Calculated properties

| compound | symmetry | method | remark | result |
|---|---|---|---|---|
| Bi3HfGe5BO18 | P1 | r²SCANh | - | cell volume (28 atoms) 382.2 Å³; volume per atom 13.65 Å³ |
| orthorhombic Mg1 Sc1 Zr2 | Pmm2 | DFT (r2SCAN) | - | cell volume (Z = 1) 93.60 Å³ |
| orthorhombic I3 Mn1 P1 Zn2 | Pmmn | DFT (r2SCAN) | - | cell volume 426.9 Å³; number of formula units Z 2 |
| hexagonal Ba3 Ni2 O9 W1 | P63/mmc | PBE+U | - | cell volume (Z = 2) 409.2 Å³ |
| B1 ZrN | - | DFT (PBEsol) | - | cell volume 93.80 Å³; number of atoms in the cell 8; volume per atom 11.72 Å³ |
| trigonal Hf1 S1 Te1 | P3m1 | PBE+D3(BJ) | - | cell volume (3 atoms) 75.36 Å³ |
| tetragonal Cu1 Ga2 Pt1 Sr1 | I-4m2 | DFT (PBEsol) | - | cell volume (10 atoms) 191.3 Å³ |
| tetragonal Al5 S4 Si1 | I4/m | HISS | doubtful: this method may have relaxed the cell to another structure than the given one | cell volume 368.0 Å³; number of formula units Z 2 |
| Pb2FeO2F2 | I4/mmm | DFT (PBEsol) | - | cell volume 209.1 Å³; number of formula units Z 2 |
| tetragonal Ag1 Sb3 Ta2 | P-4m2 | PET-OMat-S (machine-learned potential) | - | cell volume (6 atoms) 127.4 Å³ |
| NaIrSi2 | Cmcm | DFT (r2SCAN) | - | cell volume 284.6 Å³; number of atoms in the cell 16 |
| trigonal O7 Tl4 V2 | P-3m1 | DFT (r2SCAN) | - | cell volume 237.6 Å³; number of formula units Z 1; volume per atom 18.28 Å³ |